DFT results

## cubic ScNiBi(110)/cubic GaP(110) interface
r²SCAN+rVV10 results
ideal work of separation: 1.43 J/m²
shortest interfacial contact distance: 2.24 Å
interface dipole (ID): -0.791 eV

## orthorhombic NiGe(101)/cubic CoSi2(110) interface
r²SCAN+rVV10 results
ideal work of separation: 3.35 J/m²
shortest interfacial contact distance: 2.17 Å
work function of NiGe minus that of CoSi2: -0.358 eV

## P-3m1 PtSe2(0001) on R3m MoS2(0001)
r²SCAN+rVV10 results
remark: this method failed a lab check: work of separation
ideal work of separation: 0.30 J/m²

## P63/m Nb3Se4(10-10) on P63/mmc Sm(0001)
r²SCAN+rVV10 results
ideal work of separation: 2.06 J/m²
shortest interfacial contact distance: 2.78 Å
work function of Nb3Se4 minus that of Sm: 1.53 eV